Simulation summary

compound	symmetry	functional	wavelength of the dip in R(λ) [nm]	reflectivity at the bottom of the spectral dip [%]
LaBi	Fm-3m	r2SCAN+rVV10	650	37
SrCaAg4	Imm2	r²SCAN	720	63
Ca2GaGe4Pd3	P-4m2	r²SCAN	470	40
YCdIn	P63mc	r²SCAN	510	46